Simulation summary

## orthorhombic ZnSm2BaO5 (Pnma)
r2SCAN results
isochoric specific heat at 298 K: 0.327 J/(g K)

## rhombohedral AlCdSbS (R3m), (11-20) surface, AlCdSbS-terminated, with AlCdSbS beneath, from the bulk band edges
HSE06 results
surface electron affinity: 4.23 eV

## hexagonal VWC2 (P-6)
r2SCAN+SOC results
energy of formation: -0.01 eV/atom

## In in place of Si at the interface of NiSi2(111) on Si(111), type B, 0.49×10¹⁴ per cm²
r2SCAN results
remark: an idealized interface; this method failed its lab check
segregation energy (from the interior of Si): -0.89 eV
segregation energy (from the interior of NiSi2): -0.01 eV
shift of the electron barrier (doped less clean): 0.01 eV

## tetragonal SnNiCu2 (P4/mmm)
r2SCAN results
density of states within about 0.2 eV of the Fermi level: 0.414 states/eV per atom
mean Fermi velocity: 7.473 10⁵ m/s
Drude plasma energy (mean over directions): 7.205 eV
Drude plasma energy (in the basal plane): 7.568 eV
Drude plasma energy (along c): 6.419 eV
resistivity times mean free path, ρλ (mean over directions): 7.747 10⁻¹⁶ Ω m²

## Pt5CoAl4 (P4/mmm)
PET-OMat-S (machine-learned potential) results
elastic constant C44: 71.99 GPa
Poisson's ratio (Hill average): 0.371
longitudinal speed of sound in a polycrystal: 4.417 km/s
transverse speed of sound in a polycrystal: 1.999 km/s
elastic Debye temperature: 275.8 K

## orthorhombic SnAu2S3 (Cmc21)
r2SCAN and r2SCAN+rVV10 results
refractive indices for light polarised (along a): 2.326
refractive indices for light polarised (along b): 2.691
refractive indices for light polarised (along c): 2.682

## rhombohedral GaPd2Sc4 (R-3m)
r2SCAN results
plasma frequency: 3.07 eV
rms Fermi velocity: 2.84 ×10⁵ m/s
resistivity times mean free path: 15.8 ×10⁻¹⁶ Ω m²
lowest plasma frequency: 2.66 eV
highest plasma frequency: 3.25 eV
resistivity times mean free path along best axis: 14.1 ×10⁻¹⁶ Ω m²

## orthorhombic LiNa3K2Cs2Te4 (Fmm2)
r2SCAN results
mean electronic relative permittivity: 3.965
long-wavelength refractive index (mean over directions): 1.991

## monoclinic Al7GaN8 (Cm), Al vacancy, crystallographic site 4b, atomic coordinates (0.33, 0.25, 0.17)
HSE06 results
zero phonon line (electron capture at charge -2): 2.33 eV
relaxation energy (electron capture at charge -2): 0.81 eV
mean phonon energy (electron capture at charge -2): 75 meV
lower bound on the Huang Rhys factor (electron capture at charge -2): 10.9
classical barrier to nonradiative capture (electron capture at charge -2): 0.71 eV
emission peak if radiative (electron capture at charge -2): 1.52 eV

## cubic Ta3MnBa4O12 (Im-3m)
r2SCAN+U results
states at Fermi level with spin-orbit coupling: 0.18 per eV per atom

## tetragonal ZnPt3Ni2 (P4/mmm)
r2SCAN results
reflectance (450 nm): 63 %
reflectance (550 nm): 63 %
reflectance (633 nm): 61 %
reflectance (650 nm): 63 %

## CaMn2O(PO4)2 (Pnma)
r2SCAN+U results
magnetisation: 0.56 T

## orthorhombic HfScCuS4 (Imma), Sc vacancy, growth conditions most conducive to defect formation
r2SCAN with HSE06 band edges results
remark: further charges may be stable
formation energy with Fermi level at valence band top (charge +1): 2.63 eV
formation energy with Fermi level at valence band top (charge -1): 3.33 eV
formation energy with Fermi level at valence band top (charge -3): 3.65 eV

## orthorhombic VCuS3 (Pnma)
r2SCANh results
energy of formation: -0.74 eV/atom

## tetragonal NiZr5Sb9 (P4/n)
r2SCAN results
shear modulus: 55.3 GPa
Young's modulus: 140 GPa
Poisson ratio: 0.26
density: 7.72 g/cm³
hydrostatic bulk modulus: 97.1 GPa
universal anisotropy index: 0.52

## cubic Zn4CrSc (F-43m)
r2SCAN results
interband ε2 (0.5 eV): 33
interband ε2 (0.75 eV): 26
interband ε2 (1 eV): 20
interband ε2 (1.25 eV): 24
interband ε2 (1.5 eV): 32
interband ε2 (2 eV): 31

## Si3N4 (10-10) [P31c]/Bi2In4S9 (100) [P21/m], coincidence cell 2
r2SCAN+rVV10 with HSE06 band edges results
valence offset (film less substrate): 1.18 eV
conduction offset (film less substrate): 5.02 eV

## RuNbO4 (Cmmm)
r2SCAN+rVV10 results
energy of formation: -2.07 eV/atom

## ZnS, Sb migration by the interstitial mechanism, zinc-blende, charge +1
RPA+ on r2SCAN's orbitals results
remark: this method missed its lab check
migration barrier (in all three dimensions): 0.83 eV

## O0.6667Sn0.3333 glass, Cu substitutional on Sn, averaged over sites
HSE06 results
remark: this method missed its lab check; a learned potential made the glass; only 3 of 6 sites gave a value
vertical level above valence band (charge -1 to 0): 0.27 eV
vertical level below conduction band (charge -1 to 0): 2.06 eV

## AlNbO4 (P2/c)
r2SCAN results
field gradient Vzz (Al): 0.39 ×10²¹ V/m²
field gradient's asymmetry (Al): 0.45
quadrupole coupling size (Al): 1.38 MHz
highest NQR line (Al): 0.399 MHz
field gradient Vzz (Nb): 11.7 ×10²¹ V/m²
field gradient's asymmetry (Nb): 0.17

## orthorhombic CuLa2KSe4 (Cmcm)
r2SCAN+rVV10 results
energy above hull: 7 meV/atom
cohesive energy: 4.86 eV/atom
density: 5.10 g/cm³

## tetragonal In6Au2Sr (P4/mmm)
r2SCAN results
states at the Fermi level: 0.43 per eV per atom

## hexagonal GaHf2C (P63/mmc)
r2SCAN results
shear modulus: 110 GPa
Young's modulus: 265 GPa

## orthorhombic IrLaO3 (Pnma), mobile holes (h⁺)
r2SCAN with spin–orbit coupling results
remark: The undoped crystal's own electrons and holes change the coefficient by 10 μV/K or more up to 10¹⁹ per cm³ at 900 K, and the second set's often at heavier doping and lower temperature too. Those values hang on the gap, and on giving electrons and holes the same relaxation time. r2SCAN usually makes a gap too narrow. HSE06 gives these bands a gap of 2.16 eV
Seebeck coefficient at 300 K (doping 1e+18 per cm³): 612 μV/K
Seebeck coefficient at 300 K (doping 1e+19 per cm³): 415 μV/K
Seebeck coefficient at 300 K (doping 1e+20 per cm³): 226 μV/K
Seebeck coefficient at 300 K (doping 1e+21 per cm³): 84 μV/K

## γ-bismuth stannate
G0W0 with spin-orbit coupling results
calculated band gap: 3.60 eV
experiment: Bi2Sn2O7 (phase not stated): optical gap 2.79 eV (powder, direct-transition Tauc plot, UV-vis diffuse reflectance)

## Si0.78125Ge0.21875/Si0.46875Ge0.53125 on Si(110)
HSE06 with spin–orbit coupling results
electron barrier from the first layer into the second: 0.058 eV
hole barrier from the first layer into the second: -0.333 eV
calculated first layer's gap: 0.938 eV
calculated second layer's gap: 0.663 eV

## triclinic Na4SeO5 (P-1)
r2SCAN results
mean Bader charge (Na): 0.87 e
mean Bader charge (Se): 2.77 e
mean Bader charge (O): -1.25 e

## monoclinic Sr(H2PO2)2 (strontium hypophosphite) (C2/c), (1 0 0) surface
r2SCAN+rVV10 results
surface ionization energy: 6.35 eV

## hexagonal AlZr4N2 (P63/mmc)
PBEsol results
remark: the magnetic order is undecided
largest atomic moment: 0.07 μB
magnetisation: 0.05 T
size of the spin polarisation at Fermi level: 18 %

## tetragonal Ag3SbS4 (I-42m)
r2SCAN results
bulk over shear modulus: 4.58
longitudinal sound speed: 3.76 km/s
transverse sound speed: 1.55 km/s
mean sound speed: 1.75 km/s
Debye temperature: 180 K
minimum lattice thermal conductivity: 0.46 W/(m K)